First-principles data

When Mn1 Sb1 Te1 (space group P21/c, No. 14) is calculated with PBEsol, the formation energy is -0.12 eV per atom.